BeCo$_{3}$Si$_{4}$ in R-3m, no. 166 was studied in GGA-PBEsol, where its ω$_{ln}$ equals 26.2 meV, its clean-limit London penetration depth equals 48 nm, its superconducting coherence length in the clean limit equals 2658 nm and its twice the first moment of the Eliashberg function α²F(ω) equals 371 meV².
PdCaSi in P2$_{1}$/c, no. 14 was studied in GGA-PBEsol, where its ω$_{ln}$ equals 14.7 meV, its clean-limit London penetration depth equals 80 nm, its superconducting coherence length in the clean limit equals 615 nm and its twice the first moment of the Eliashberg function α²F(ω) equals 196 meV².